Task: estimate the DFT (PBEsol) result for rhombohedral Sn<sub>2</sub>Ge<sub>5</sub>Si (R3m).
Answer: volume of the conventional unit cell (hexagonal axes) 607.3 Å³, number of formula units Z 3 and volume per atom 25.30 Å³

Task: estimate the r2SCAN meta-GGA result for orthorhombic rubidium tantalum niobium oxide (Rb<sub>2</sub>TaNbO<sub>6</sub>) (Pmm2).
Answer: volume of the conventional unit cell (10 atoms) 135.4 Å³

Task: estimate the DFT-LDA result for rhombohedral GeScGaS<sub>4</sub> (R3m).
Answer: unit cell volume (hexagonal axes) 397.3 Å³, number of formula units Z 3 and volume per atom 18.92 Å³

Task: estimate the r2SCAN meta-GGA result for trigonal titanium palladium oxide (TiPd<sub>2</sub>O<sub>6</sub>) (P-31m).
Answer: volume of the conventional unit cell (Z = 1) 93.07 Å³

Task: estimate the r2SCAN meta-GGA result for orthorhombic zinc scandium sulfide (Zn<sub>3</sub>ScS<sub>4</sub>) (Cmmm).
Answer: cell volume V (Z = 2) 272.6 Å³

Task: estimate the r2SCAN+rVV10 result for trigonal GeSi<sub>3</sub>C<sub>3</sub>Sn (P3m1).
Answer: volume of the conventional unit cell 224.4 Å³ and number of atoms in the cell 16

Task: estimate the r2SCAN+rVV10 result for trigonal SbTe (P-3m1).
Answer: unit-cell volume (Z = 6) 388.8 Å³

Q: What does r2SCAN meta-GGA give for Ba3Au4In4 (Immm)?
A: The unit cell volume (22 atoms) is 639.1 Å³.

Q: What does DFT (PBEsol) give for Ta8MnMo (P-1)?
A: The unit cell volume (Z = 1) is 166.7 Å³.

Task: estimate the r2SCAN+rVV10 result for tetragonal TaTiMoPd intermetallic (P4mm).
Answer: cell volume (Z = 1) 64.32 Å³

Task: estimate the AM05 result for sinoite (Si<sub>2</sub>N<sub>2</sub>O).
Answer: unit cell volume 237.8 Å³ and number of formula units Z 4

Q: What does DFT (PBEsol) give for tetragonal strontium hafnium tin oxide (Sr<sub>3</sub>HfSnO<sub>7</sub>) (I4mm)?
A: The conventional cell volume (Z = 2) is 344.2 Å³.